Ga2Au3Cs (space group Pnma) | r2SCAN | energy above the convex hull: 0.0 meV per atom | atomization energy per atom: 3.12 eV atom⁻¹ | Fermi-level density of states: 0.32 per eV per atom | bare Sommerfeld coefficient: 4.56 mJ/(mol K²) | ρ_calc: 10.42 g/cm^3 | energy of formation including the spin-orbit interaction: -0.355 eV atom⁻¹
AgLa6Si2 (space group Immm) | r2SCAN | energy above the convex hull: 31 meV per atom | atomization energy per atom: 4.41 eV atom⁻¹ | Fermi-level density of states: 0.95 per eV per atom | bare Sommerfeld coefficient: 20.25 mJ/(mol K²) | ρ_calc: 5.93 g/cm^3
Zn5Cu2Hf (space group Immm) | r2SCAN | energy above the convex hull: 56 meV per atom | atomization energy per atom: 2.82 eV atom⁻¹ | Fermi-level density of states: 0.27 per eV per atom | bare Sommerfeld coefficient: 5.12 mJ/(mol K²) | ρ_calc: 9.16 g/cm^3 | energy of formation including the spin-orbit interaction: -0.134 eV atom⁻¹
GaRuLa (space group C2/m) | r2SCAN | energy above the convex hull: 58 meV per atom | atomization energy per atom: 4.90 eV atom⁻¹ | Fermi-level density of states: 0.62 per eV per atom | bare Sommerfeld coefficient: 4.35 mJ/(mol K²) | ρ_calc: 7.88 g/cm^3
Au2MgY (space group Fm-3m) | r2SCAN | energy above the convex hull: 9 meV per atom | atomization energy per atom: 3.98 eV atom⁻¹ | Fermi-level density of states: 0.47 per eV per atom | bare Sommerfeld coefficient: 4.44 mJ/(mol K²) | ρ_calc: 10.27 g/cm^3 | energy of formation including the spin-orbit interaction: -0.828 eV atom⁻¹
ZrYSe3 (space group C2) | r²SCAN+rVV10 | energy above the convex hull: 42 meV per atom | atomization energy per atom: 5.54 eV atom⁻¹ | Fermi-level density of states: 0.47 per eV per atom | bare Sommerfeld coefficient: 5.55 mJ/(mol K²) | ρ_calc: 5.42 g/cm^3
L12 Co3Nb | r2SCAN | energy above the convex hull: 61 meV per atom | atomization energy per atom: 5.16 eV atom⁻¹ | Fermi-level density of states: 0.67 per eV per atom | bare Sommerfeld coefficient: 6.32 mJ/(mol K²) | ρ_calc: 9.43 g/cm^3
NiFeB2 (space group Amm2) | r2SCAN | energy above the convex hull: 0.0 meV per atom | atomization energy per atom: 5.69 eV atom⁻¹ | Fermi-level density of states: 0.28 per eV per atom | bare Sommerfeld coefficient: 2.64 mJ/(mol K²) | ρ_calc: 7.10 g/cm^3
Ag4PdCa (space group F-43m) | r2SCAN | energy above the convex hull: 73 meV per atom | atomization energy per atom: 3.13 eV atom⁻¹ | Fermi-level density of states: 0.26 per eV per atom | bare Sommerfeld coefficient: 3.72 mJ/(mol K²) | ρ_calc: 8.34 g/cm^3
HfV2B4 (space group Immm) | r2SCAN | energy above the convex hull: 93 meV per atom | atomization energy per atom: 6.67 eV atom⁻¹ | Fermi-level density of states: 0.19 per eV per atom | bare Sommerfeld coefficient: 3.08 mJ/(mol K²) | ρ_calc: 8.13 g/cm^3 | energy of formation including the spin-orbit interaction: -0.891 eV atom⁻¹
ordered Mg0.5Zn0.5Pd (space group P4/mmm) | r2SCAN | energy above the convex hull: 0.0 meV per atom | atomization energy per atom: 3.52 eV atom⁻¹ | Fermi-level density of states: 0.22 per eV per atom | bare Sommerfeld coefficient: 1.04 mJ/(mol K²) | ρ_calc: 8.57 g/cm^3
Ga3ZnAg4Sr2 (space group P-4m2) | r2SCAN | energy above the convex hull: 57 meV per atom | atomization energy per atom: 2.79 eV atom⁻¹ | Fermi-level density of states: 0.53 per eV per atom | bare Sommerfeld coefficient: 12.5 mJ/(mol K²) | ρ_calc: 6.71 g/cm^3